Simulation summary

- Si4CGe3 in Cm: DFT-LDA volume of the unit cell (16 atoms) 280.8 Å³
- CrSi15(CN2)8N16 in P1: r2SCAN meta-GGA volume of the unit cell 730.8 Å³, number of formula units Z 1
- FeGaAlRhO6 in P3m1: r2SCAN+U cell volume V 101.9 Å³, number of atoms in the cell 10
- Cd2SeS in P3m1: HSE06+D3 cell volume 104.4 Å³, number of formula units Z 1